Simulation summary

[r²SCAN-L] magnesium orthogermanate in Fd-3m, #227: unit cell volume (56 atoms) = 561.5 Å³, volume per atom = 10.03 Å³
[r²SCAN] FePtO3 in Cmmm, #65: cell volume (Z = 4) = 217.7 Å³, volume per atom = 10.89 Å³
[HSE] Ti2HfIr2CoGa2 in P-4m2 (remark: doubtful: it relaxed to a cell whose proportions differ from the given one's by over 8%): unit cell volume = 118.1 Å³, number of atoms in the cell = 8
[PET-MAD-S 1.6 (machine-learned potential)] rhombohedral germanium telluride: unit cell volume (hexagonal axes) = 167.1 Å³, number of formula units Z = 3